DFT results

We ran r2SCAN meta-GGA on Sc$_3$AsSe in No. 11 and found that its volume is 21.8 Å³ per atom.